Calculated properties

Q: What does DFT (r2SCAN) give for BaCa2Mg2 (space group P4/mbm, tetragonal)?
A: The colour CIELAB (L*) is 81, the colour CIELAB (a*) is -1, the colour CIELAB (b*) is 8 and the colour CIELAB (C*) is 8.

Q: What does hybrid DFT (HSE06) give for Ta_Zr-O_i in monoclinic zirconia (space group P21/c, monoclinic) (remark: Ta_Zr–O_i(-2) is lower with its parts further apart)?
A: The binding energy (positive if they attract) (Fermi level at the conduction band's bottom) is 0.07 eV.

Q: What does PET-OMAD-S (machine-learned potential) give for ZnSc2SnN4 (space group Pm, monoclinic)?
A: The volume is 13.8 Å³/atom.

Task: estimate the MACE-MPA-0 (machine-learned potential) result for a (10-10) slab of iron (Fe) (space group P6/mmm, hexagonal) (d_slab = 7.8 Å).
Answer: surface energy 2.30 J/m2
When Fe (Im-3m) is measured, the mean surface energy is 2.1 J/m² (generally measured just below the melting point).

Task: estimate the r2SCAN+rVV10 result for CdSnBi2 (space group Fm-3m, cubic).
Answer: mean Bader charge (Cd) 0.16 e, mean Bader charge (Sn) 0.13 e and mean Bader charge (Bi) -0.15 e

Task: estimate the rVV10 result for Nb2MoS5Se (space group Cm, monoclinic).
Answer: volume 19.9 Å³/atom

Q: What does DFT (r2SCAN) give for Cu2CdSiSe3S (space group Cm, monoclinic)?
A: The mean electron effective mass is 0.15 m_e.

Q: What does mBEEF give for a (110) slab of TiTe4 (space group P4/mcc, tetragonal) (d_slab = 18.2 Å)?
A: The density of states within about 0.2 eV of the Fermi level is 0.254 states/eV per atom.

Task: estimate the hybrid DFT (HSE06) result for a (100) slab of Fe2CoNi3 (space group Cmmm, orthorhombic) (d_slab = 3.5 Å).
Answer: density of states within about 0.2 eV of the Fermi level 0.192 states/eV per atom, spin polarisation near the Fermi level 15.12 % and largest spin moment on one atom 3.343 μB

Q: What does DFT (r2SCAN) give for the (10-10) surface of TaAu5 (space group P-62m) (17.1 Å film)?
A: The mean distance to the nearest neighbour is 2.764 Å, the distance between the film's outermost nuclei is 15.74 Å and the shortest distance between two atoms is 2.708 Å.

Q: What does DFT (r2SCAN) give for AgCrSnSe4 (space group Imma, orthorhombic) (for T = 600 K)?
A: The cubic forces at classical thermal displacements percent of harmonic is 27, the four phonon percent of heat carrying phonons scattering is 18 and the tunnelling percent of conductivity is 13.

Task: estimate the DFT (r2SCAN) result for Ti3W5 (space group C2, monoclinic).
Answer: mean distance from the Ti site to its 8 nearest neighbours 2.772 Å

Q: What does r2SCAN+rVV10 with HSE06 band edges give for the point defect Bi_La in La4Bi2S9 (space group Pnma, orthorhombic) (4c site (0.32, 0.25, 0.27), most favorable growth conditions for this defect) (remark: further charges may be stable)?
A: The formation energy with Fermi level at valence band top (charge 0) is 0.20 eV.

Q: What does r2SCAN with HSE06 band edges give for the crystalline Ta3Re–a-ZrO2 interface, with 2 interfacial O atoms per nm² (remark: a learned potential made the glass; doubtful)?
A: The hole barrier is 4.129 eV.

Q: What does DFT (PBEsol) give for Ca6S5Se (space group C2/m) (at 4 GPa) (remark: without LO-TO splitting)?
A: The highest zone-center phonon frequency is 292 cm-1.

Task: estimate the r2SCAN+U result for NaUF6 (space group Fm-3m, cubic).
Answer: sizes of spin moments (with spin-orbit coupling, U) 0.81 μB and net spin moment (with spin-orbit coupling) 0.94 μB per formula unit

Task: estimate the r2SCAN with spin–orbit coupling result for electron carriers in Cs2PdH4 (space group P42/mnm, tetragonal).
Answer: highest power factor over relaxation time (300 K) 8.9 ×10¹⁰ W/(m K² s), highest power factor over relaxation time (600 K) 24 ×10¹⁰ W/(m K² s) and highest power factor over relaxation time (900 K) 36 ×10¹⁰ W/(m K² s)

Q: What does DFT (r2SCAN) give for Y2Pd8Si3As2 (space group Cmce, orthorhombic)?
A: The shear modulus is 46 GPa and the Young's modulus is 125 GPa.

Task: estimate the DFT (r2SCAN) result for MgGa2 (space group P63/mmc, hexagonal).
Answer: quadrupole coupling size (Ga) 11.4 MHz and highest NQR line (Ga) 5.70 MHz

Q: What does HISS give for Ti4AlGeN2 (space group P-6m2, hexagonal)?
A: The calculated band gap is 0.00 eV.

Q: What does MACE-MPA-0 (machine-learned potential) give for the point defect C_i (q = 0) in TiTaCu (space group P4/nmm, tetragonal) (24-site supercell, all Δμ = 0 relative to the elemental phases)?
A: The formation energy is -0.93 eV.

Q: What does DFT (r2SCAN) give for Pt5Zn2Ga (space group Pbam, orthorhombic)?
A: The reflectance (450 nm) is 60 %, the reflectance (550 nm) is 66 %, the reflectance (633 nm) is 70 % and the reflectance (650 nm) is 70 %.

Task: estimate the hybrid DFT (HSE06) result for Ca2La4Ti5O18 (space group R-3m).
Answer: calculated band gap 3.87 eV

Task: estimate the r2SCAN+rVV10 with HSE06 band edges result for the point defect As_Ge in GeSiS3 (space group P21/c, monoclinic).
Answer: unpaired electrons (charge +1) 0.00, unpaired electrons (charge 0) 1 and unpaired electrons (charge -1) 0.00